formula & space group & method & result \\
\hline
Sn$_{7}$Pd$_{12}$Y$_{2}$ & No. 147 & r2SCAN & energy above hull 57 meV/atom; cohesive energy 4.44 eV/atom; states at Fermi level 0.32 per eV per atom; unenhanced Sommerfeld coefficient 15.8 mJ/(mol K²); density 9.47 g/cm³; formation energy with spin-orbit coupling -0.615 eV/atom \\
Mg2Zr2GaAl & P-6m2 & r2SCAN & energy above hull 110 meV/atom; cohesive energy 3.85 eV/atom; states at Fermi level 0.29 per eV per atom; unenhanced Sommerfeld coefficient 4.14 mJ/(mol K²); density 4.66 g/cm³ \\
Hf$_{4}$CN & No. 74 & r2SCAN & energy above hull 52 meV/atom; cohesive energy 7.34 eV/atom; states at Fermi level 0.61 per eV per atom; unenhanced Sommerfeld coefficient 8.70 mJ/(mol K²); density 12.91 g/cm³; formation energy with spin-orbit coupling -1.030 eV/atom \\
FeMoAs$_{2}$ & No. 26 & r2SCAN & energy above hull 70 meV/atom; cohesive energy 4.15 eV/atom; states at Fermi level 0.52 per eV per atom; unenhanced Sommerfeld coefficient 4.88 mJ/(mol K²); density 8.14 g/cm³ \\
SnGa & No. 221 & r2SCAN & energy above hull 231 meV/atom; cohesive energy 2.82 eV/atom; states at Fermi level 0.49 per eV per atom; unenhanced Sommerfeld coefficient 2.30 mJ/(mol K²); density 6.85 g/cm³; formation energy with spin-orbit coupling 0.235 eV/atom \\
SrGa7 & C2/m & r2SCAN & energy above hull 135 meV/atom; cohesive energy 2.87 eV/atom; states at Fermi level 0.22 per eV per atom; unenhanced Sommerfeld coefficient 4.16 mJ/(mol K²); density 5.66 g/cm³ \\
SrCuMnTe3 & P21/m & r2SCAN+rVV10 & energy above hull 74 meV/atom; cohesive energy 3.67 eV/atom; states at Fermi level 0.58 per eV per atom; unenhanced Sommerfeld coefficient 8.16 mJ/(mol K²); density 5.95 g/cm³; formation energy with spin-orbit coupling -0.823 eV/atom \\
Fe$_{10}$ZrB$_{3}$ & No. 225 & r2SCAN & energy above hull 154 meV/atom; cohesive energy 5.19 eV/atom; states at Fermi level 0.66 per eV per atom; unenhanced Sommerfeld coefficient 22.0 mJ/(mol K²); density 7.19 g/cm³ \\